Computed values

ScTiCoRu in P4mm by r2SCAN -> volume of the unit cell (Z = 1) 59.56 Å³